## sodium orthothiosilicate [P4̄2₁c]
r²SCAN results
computed E_gap: 3.45 eV

## triplite-type Co₂FO₄P
r2SCAN+U results
formation enthalpy: -2.12 eV atom⁻¹

## F₆ScTl [R3̄], at 20 GPa
GGA-PBEsol results
remark: without LO-TO splitting
highest optical phonon frequency at Γ: 617 1/cm

## I-4 ZnIn2Te4(100) on F-43m InP(110)
r2SCAN+rVV10 with HSE06 band edges results
hole barrier from the film into the substrate: 0.143 eV
electron barrier from the substrate into the film: 0.207 eV

## CuFeGaTi [F4̄3m]
r²SCAN results
elastic tensor component C11: 195 GPa
elastic tensor component C12: 124 GPa
elastic tensor component C44: 106 GPa

## CrGeY₆ [C2/m]
r²SCAN results
largest site-resolved magnetic moment: 3.33 μB
magnetization: 0.00 T
abs(P(EF)): 0.00 %

## K₂O₁₄Te₂U₃ [P1̄]
r²SCAN results
elastic tensor component C24: 12.4 GPa
elastic tensor component C25: 11.9 GPa
elastic tensor component C26: -6.3 GPa
elastic tensor component C34: 3.5 GPa
elastic tensor component C35: 17.2 GPa
elastic tensor component C36: 6.5 GPa

## Cl₆KSrU [P3̄1c]
r2SCAN+U results
mean Bader charge on potassium atoms: 0.89 e
mean Bader charge on strontium atoms: 1.64 e
mean Bader charge on uranium atoms: 2.14 e
mean Bader charge on chlorine atoms: -0.78 e